r2SCAN meta-GGA run on tetragonal Mg3Pd4In in I4/mmm finished: n(Pd 4d) per atom summed over filled states = 9.6, occupied Pd 4d band center relative to the Fermi level = -3.22 eV, n(In 5s) per atom summed over filled states = 1.3, occupied In 5s band center relative to the Fermi level = -6.37 eV, n(In 5p) per atom summed over filled states = 2.6, occupied In 5p band center relative to the Fermi level = -3.32 eV
r²SCAN+rVV10 run on orthorhombic La4AsP3 in Cmmm finished: n(La 5d) per atom summed over filled states = 1.9, n(La 4f) per atom summed over filled states = 0.2, occupied La 4f band center relative to the Fermi level = -1.14 eV, n(As 4s) per atom summed over filled states = 1.6, occupied As 4s band center relative to the Fermi level = -9.46 eV, n(As 4p) per atom summed over filled states = 3.9
r2SCAN meta-GGA run on Au3In3Sb in R-3 finished: n(Sb 5s) per atom summed over filled states = 1.8, occupied Sb 5s band center relative to the Fermi level = -9.06 eV, n(Sb 5p) per atom summed over filled states = 3.3, occupied Sb 5p band center relative to the Fermi level = -3.58 eV
r2SCAN meta-GGA run on Zr2TiPd4Sb4 in I-42m finished: n(Zr 4d) per atom summed over filled states = 3.0, centre of gravity of the occupied Zr 4d states with respect to the top of the valence band = -2.53 eV, n(Ti 3d) per atom summed over filled states = 2.8, centre of gravity of the occupied Ti 3d states with respect to the top of the valence band = -1.84 eV, n(Pd 4d) per atom summed over filled states = 9.2, centre of gravity of the occupied Pd 4d states with respect to the top of the valence band = -3.91 eV
r²SCAN+U+rVV10 run on monoclinic K2MoO3(C2O4)·H2O in P2_1/c finished: n(K 3p) per atom summed over filled states = 6.0, centre of gravity of the occupied K 3p states with respect to the top of the valence band = -10.82 eV, n(Mo 4d) per atom summed over filled states = 3.4, centre of gravity of the occupied Mo 4d states with respect to the top of the valence band = -3.82 eV, n(H 1s) per atom summed over filled states = 0.4, centre of gravity of the occupied H 1s states with respect to the top of the valence band = -6.37 eV
r²SCAN+rVV10 run on triclinic C11H15N3O3S in P-1 finished: n(N 2p) per atom summed over filled states = 3.4, centre of gravity of the occupied N 2p states with respect to the top of the valence band = -4.69 eV, n(S 3p) per atom summed over filled states = 1.5, centre of gravity of the occupied S 3p states with respect to the top of the valence band = -7.61 eV
r2SCAN meta-GGA run on Ca2CuAu in Amm2 finished: n(Cu 3d) per atom summed over filled states = 9.9, occupied Cu 3d band center relative to the Fermi level = -2.87 eV, n(Au 5d) per atom summed over filled states = 9.8, occupied Au 5d band center relative to the Fermi level = -5.08 eV
r²SCAN+rVV10 run on CuSc5Te8 in F-43m finished: n(Te 5p) per atom summed over filled states = 4.7, centre of gravity of the occupied Te 5p states with respect to the top of the valence band = -2.34 eV